Calculated properties

CdI2-type Se₂Sn / r2SCAN+rVV10 / volume of the conventional unit cell 79.01 Å³ / number of atoms in the cell 3